In2RhMg6 [P-62m] / r2SCAN meta-GGA / spectral reflectance R(λ) at 450 nm: 69 % / spectral reflectance R(λ) at 550 nm: 70 % / spectral reflectance R(λ) at 633 nm: 73 % / spectral reflectance R(λ) at 650 nm: 74 %
Al3Ru5 [Im-3m] / r2SCAN meta-GGA / net spin moment: 0.00 μ_B/atom
TiZr2HfN [P4/mmm] / r2SCAN meta-GGA / interband part of Im ε(ω) at a photon energy of 0.5 eV: 60 / interband part of Im ε(ω) at a photon energy of 0.75 eV: 36 / interband part of Im ε(ω) at a photon energy of 1 eV: 25 / interband part of Im ε(ω) at a photon energy of 1.25 eV: 22 / interband part of Im ε(ω) at a photon energy of 1.5 eV: 22 / interband part of Im ε(ω) at a photon energy of 2 eV: 20
WZr2N3 [Immm] / MACE-MPA-0 (machine-learned potential) (remark: without LO-TO splitting) / ω_max(Γ): 445 cm⁻¹
HgMg4S5 [I-4] / r²SCAN+U, scaled to measurement / Mn²⁺ luminescence energy from r2SCAN+U: 2.24 eV
NiNbSe2 [P2_1/c] / r²SCAN+rVV10 / exfoliation energy per unit area: 24.0 meV/Å² / E_exf: 70 meV/atom / single-layer work function Φ: 4.87 eV / layer thickness between outermost atomic planes: 4.20 angstrom / interlayer distance in the bulk crystal: 6.64 angstrom
Zr2Ga2Al [C2/m] / r2SCAN meta-GGA / free-carrier plasma energy without interband screening: 3.20 eV / lowest bare plasma energy over all polarisations: 2.48 eV / energy of the lowest-lying plasmon: 15.94 eV / solar-weighted absorptance of an optically thick sample: 47 % / luminous transmittance of a 10 nm thick film: 24 % / width of the hyperbolic region: 0.00 eV
ZnMg3Br8 [R-3m] / r²SCAN+rVV10 / ΔHf: -1.52 eV per atom
Ga4Sb3As [P-43m], Sb 3d5/2 core-level photoemission / HSE06 hybrid DFT / binding energy relative to the valence band maximum: 524.92 eV
GaZrY [P4/nmm] / r2SCAN meta-GGA / plasma frequency: 3.04 eV / rms electron group velocity at EF: 3.34 ×10⁵ m/s / bulk resistivity × electron mean free path: 19.5 ×10⁻¹⁶ Ω m² / minimum plasma frequency: 2.32 eV / Drude plasma energy (maximum over directions): 3.34 eV / resistivity × MFP along the best axis: 16.6 ×10⁻¹⁶ Ω m²
SnAlAg6 [P4/mmm] / r2SCAN meta-GGA / 11 component of the elastic stiffness tensor in Voigt notation: 114 GPa / 12 component of the elastic stiffness tensor in Voigt notation: 90.8 GPa / 13 component of the elastic stiffness tensor in Voigt notation: 86.9 GPa / 33 component of the elastic stiffness tensor in Voigt notation: 113 GPa / 44 component of the elastic stiffness tensor in Voigt notation: 38.0 GPa / 66 component of the elastic stiffness tensor in Voigt notation: 43.7 GPa
Ir2NiS4 [Fd-3m] / r2SCAN meta-GGA / ΔHf: -0.49 eV per atom